compound & space group & method & cell volume V [Å³] & number of formula units Z & volume per atom [Å³] \\
\hline
Ti8ZrO6 & P2/m, monoclinic & DFT (r2SCAN) & 185.9 & 1 & 12.39 \\